{"compound": "orthorhombic Sr2LaTaN4", "space_group": "Pmn21", "method": "r2SCAN meta-GGA", "electron Frohlich coupling": 1.87, "electron polaron binding [meV]": 106, "electron polaron mass [m_e]": 1.5, "mean longitudinal polar phonon [meV]": 55}
{"compound": "monoclinic Sr2(CN2)Cl2", "space_group": "C2/m", "method": "r2SCAN meta-GGA", "electron Frohlich coupling": 2.71, "electron polaron binding [meV]": 104, "electron polaron mass [m_e]": 0.86, "hole Frohlich coupling": 7.93, "mean longitudinal polar phonon [meV]": 37}
{"compound": "monoclinic Hg3ZrS2Cl6", "space_group": "P21/c", "method": "r2SCAN+rVV10 and r2SCAN", "electron Frohlich coupling": 4.19, "electron polaron binding [meV]": 92, "electron polaron mass [m_e]": 3.2, "hole Frohlich coupling": 6.03, "mean longitudinal polar phonon [meV]": 21}
{"compound": "rhombohedral ordered Sr0.5Ca0.5O", "space_group": "R-3m", "method": "r2SCAN meta-GGA", "electron Frohlich coupling": 2.44, "electron polaron binding [meV]": 160, "electron polaron mass [m_e]": 0.92, "hole Frohlich coupling": 4.05, "hole polaron binding [meV]": 273, "hole polaron mass [m_e]": 3.9}
{"compound": "ZnTiTeO6", "space_group": "P-31c", "method": "r2SCAN meta-GGA", "electron Frohlich coupling": 2.92, "electron polaron binding [meV]": 185, "mean longitudinal polar phonon [meV]": 63}
{"compound": "ZnIn4P4S", "space_group": "R3m", "method": "r2SCAN+rVV10 and r2SCAN", "electron Frohlich coupling": 0.198, "electron polaron binding [meV]": 7.5, "electron polaron mass [m_e]": 0.11, "hole Frohlich coupling": 0.500, "hole polaron binding [meV]": 19, "hole polaron mass [m_e]": 0.88}
{"compound": "hexagonal YCo(CN)6", "space_group": "P63/mmc", "method": "r2SCAN meta-GGA", "electron Frohlich coupling": 2.65, "electron polaron binding [meV]": 118, "electron polaron mass [m_e]": 2.4, "mean longitudinal polar phonon [meV]": 43}
{"compound": "Ba4SnAs4", "space_group": "P42/nmc", "method": "r2SCAN+rVV10 and r2SCAN", "electron Frohlich coupling": 1.89, "electron polaron binding [meV]": 36, "hole Frohlich coupling": 1.67, "hole polaron binding [meV]": 32, "hole polaron mass [m_e]": 1.2, "mean longitudinal polar phonon [meV]": 19}
{"compound": "tetragonal Ruddlesden-Popper Sr3Hf2O7", "space_group": "I4/mmm", "method": "r2SCAN meta-GGA", "electron Frohlich coupling": 3.31, "electron polaron binding [meV]": 189, "electron polaron mass [m_e]": 1.6, "hole Frohlich coupling": 5.35, "hole polaron binding [meV]": 315, "mean longitudinal polar phonon [meV]": 54}
{"compound": "trigonal KNiIO6", "space_group": "P312", "method": "r2SCAN meta-GGA", "electron Frohlich coupling": 4.28, "electron polaron binding [meV]": 204, "electron polaron mass [m_e]": 13, "hole Frohlich coupling": 4.45, "hole polaron binding [meV]": 215}
{"compound": "Ag2SO3", "space_group": "P21/c", "method": "r2SCAN meta-GGA", "electron Frohlich coupling": 4.32, "electron polaron binding [meV]": 133, "hole Frohlich coupling": 4.07, "hole polaron binding [meV]": 125, "hole polaron mass [m_e]": 4.6, "mean longitudinal polar phonon [meV]": 29}
{"compound": "monoclinic LiClO4·H2O", "space_group": "C2/c", "method": "r2SCAN meta-GGA", "electron Frohlich coupling": 3.31, "electron polaron binding [meV]": 230, "electron polaron mass [m_e]": 1.4, "mean longitudinal polar phonon [meV]": 66}
{"compound": "BaYGe4N7", "space_group": "P63mc", "method": "r2SCAN meta-GGA", "electron Frohlich coupling": 0.969, "electron polaron binding [meV]": 56, "electron polaron mass [m_e]": 0.31, "mean longitudinal polar phonon [meV]": 57}
{"compound": "cubic La3Cu3Sb4", "space_group": "I-43d", "method": "r2SCAN meta-GGA", "electron Frohlich coupling": 0.138, "electron polaron binding [meV]": 2.3, "electron polaron mass [m_e]": 0.26, "hole Frohlich coupling": 0.263, "hole polaron binding [meV]": 4.5, "hole polaron mass [m_e]": 0.92}
{"compound": "SiS2-type BeI2", "method": "r2SCAN+rVV10 and r2SCAN", "electron Frohlich coupling": 0.834, "electron polaron binding [meV]": 48, "electron polaron mass [m_e]": 0.99, "mean longitudinal polar phonon [meV]": 56}
{"compound": "3R-ZnIn2S4", "method": "r2SCAN+rVV10 and r2SCAN", "electron Frohlich coupling": 0.538, "electron polaron binding [meV]": 18, "electron polaron mass [m_e]": 0.18}
{"compound": "monoclinic Ga2S3", "space_group": "Cc", "method": "r2SCAN meta-GGA", "electron Frohlich coupling": 0.719, "electron polaron binding [meV]": 26, "electron polaron mass [m_e]": 0.31, "hole Frohlich coupling": 1.50, "hole polaron binding [meV]": 57, "mean longitudinal polar phonon [meV]": 36}
{"compound": "InGeAsS", "space_group": "P3m1", "method": "r2SCAN+rVV10 and r2SCAN", "electron Frohlich coupling": 0.127, "electron polaron binding [meV]": 4.4, "electron polaron mass [m_e]": 0.15, "hole Frohlich coupling": 0.241, "hole polaron binding [meV]": 8.2, "hole polaron mass [m_e]": 0.35}
{"compound": "Na2O", "space_group": "Fm-3m", "method": "r2SCAN meta-GGA", "electron Frohlich coupling": 1.86, "electron polaron binding [meV]": 106, "electron polaron mass [m_e]": 0.52, "mean longitudinal polar phonon [meV]": 56}
{"compound": "BaAl2O4", "space_group": "P6322", "method": "r2SCAN meta-GGA", "electron Frohlich coupling": 3.69, "electron polaron binding [meV]": 156, "electron polaron mass [m_e]": 1.1, "mean longitudinal polar phonon [meV]": 40}
{"compound": "tetragonal AgGa5Se4S4", "space_group": "P-42m", "method": "r2SCAN meta-GGA", "electron Frohlich coupling": 0.550, "electron polaron binding [meV]": 17, "electron polaron mass [m_e]": 0.23, "hole Frohlich coupling": 1.39, "hole polaron binding [meV]": 43, "hole polaron mass [m_e]": 1.3}
{"compound": "monoclinic AuGaTe", "space_group": "P21/c", "method": "r2SCAN+rVV10 and r2SCAN", "electron Frohlich coupling": 0.149, "electron polaron binding [meV]": 2.7, "electron polaron mass [m_e]": 0.14, "hole Frohlich coupling": 0.220, "hole polaron binding [meV]": 3.9, "hole polaron mass [m_e]": 0.25}
{"compound": "monoclinic YBiO4", "space_group": "P2/c", "method": "r2SCAN meta-GGA", "electron Frohlich coupling": 1.49, "electron polaron binding [meV]": 77, "electron polaron mass [m_e]": 0.53, "hole Frohlich coupling": 4.04, "hole polaron binding [meV]": 219, "hole polaron mass [m_e]": 9.2}
{"compound": "hexagonal Al5C3N", "space_group": "P63/mmc", "method": "r2SCAN meta-GGA", "electron Frohlich coupling": 0.770, "electron polaron binding [meV]": 65, "electron polaron mass [m_e]": 0.42, "mean longitudinal polar phonon [meV]": 83}